When K2SF2Cl4 (I4/mmm, No. 139) is calculated with TPSS, the unit cell volume is 454.2 Å³ and the number of formula units Z is 2.
When Ca3Cu4O7 (Cmmm, No. 65) is calculated with r2SCAN+U, the volume of the conventional unit cell is 329.0 Å³, the number of atoms in the cell is 28 and the volume per atom is 11.75 Å³.
We ran HSEsol on BaAlIn3 (I4mm) and found that its volume of the conventional unit cell is 273.7 Å³, its number of formula units Z is 2 and its volume per atom is 27.37 Å³.
When Au2SrSnCl6 (R-3, No. 148) is calculated with GGA-PBEsol, the volume of the unit cell (hexagonal axes, Z = 3) is 851.8 Å³.
When iron (Fe) (I4/mmm, No. 139) is calculated with r²SCAN, the cell volume is 22.81 Å³, the number of atoms in the cell is 2 and the volume per atom is 11.40 Å³.
We ran SevenNet-0 (machine-learned potential) on PtIn2 (Fm-3m) and found that its volume of the conventional unit cell (12 atoms) is 272.9 Å³.
We ran r²SCAN on MgTi2C (R-3m, No. 166) and found that its conventional cell volume (hexagonal axes, 12 atoms) is 184.3 Å³.
When SnV4S8 (F-43m, No. 216) is calculated with r²SCAN, the cell volume V is 995.8 Å³ and the number of formula units Z is 4.
We ran GGA-PBEsol on Cs2InI5 (P4/mmm, No. 123) and found that its volume of the conventional unit cell is 391.0 Å³ and its number of atoms in the cell is 8.
When Pb2Zn2S3Te (Pm, No. 6) is calculated with MACE-MPA-0 (machine-learned potential), the unit cell volume is 218.8 Å³, the number of formula units Z is 1 and the volume per atom is 27.34 Å³.
We ran AM05 on Zr4TiNb3Ge4 (I-42m, No. 121) and found that its cell volume (24 atoms) is 434.8 Å³.
When Mg2CdHgSe4 (I-42m, No. 121) is calculated with HSEsol, the volume of the unit cell is 431.1 Å³ and the number of formula units Z is 2.
When Al2B2AsP3 (Pm, No. 6) is calculated with DFT-LDA, the cell volume V (Z = 1) is 127.2 Å³ and the volume per atom is 15.90 Å³.
When Pb3SrO4 (Cmmm, No. 65) is calculated with r²SCAN, the unit cell volume is 281.6 Å³ and the number of formula units Z is 2.
When CuAlGaSe4 (I-4, No. 82) is calculated with PET-MAD-S 1.6 (machine-learned potential), the cell volume (14 atoms) is 330.7 Å³.
We ran GGA-PBEsol on LiPd2Cu (Fm-3m) and found that its conventional cell volume is 205.6 Å³ and its number of atoms in the cell is 16.
When CsCl-type H4NCl (P-43m, No. 215) is calculated with GGA-PBEsol, the unit cell volume is 53.85 Å³, the number of atoms in the cell is 6 and the volume per atom is 8.975 Å³.
We ran HISS+SOC on Hf2WAl2Ga (C2/m) and found that its conventional cell volume is 206.1 Å³ and its number of atoms in the cell is 12.
When Mo3B2S9 (P-62m, No. 189) is calculated with r2SCAN+rVV10, the volume of the unit cell is 252.3 Å³ and the number of formula units Z is 1.
When In3Al2N4As (Imm2) is calculated with GGA-PBEsol, the volume of the unit cell (20 atoms) is 306.9 Å³.
When sodium thiocarbonate (Na2CS3) (C2/c, No. 15) is calculated with r2SCAN+rVV10, the cell volume (24 atoms) is 608.9 Å³.
We ran EAM (force field) on TiWCuNi (F-43m) and found that its unit cell volume (Z = 4) is 225.2 Å³ and its volume per atom is 14.08 Å³.
When TlBiTe2 (R-3m) is calculated with B3LYP, the volume of the unit cell (hexagonal axes) is 461.2 Å³, the number of formula units Z is 3 and the volume per atom is 38.43 Å³.
We ran MACE-MPA-0 (machine-learned potential) on Zr8Si (I4/mmm, No. 139) (remark: doubtful: it relaxed to a cell whose proportions differ from the given one's by over 8%) and found that its unit cell volume (18 atoms) is 390.9 Å³.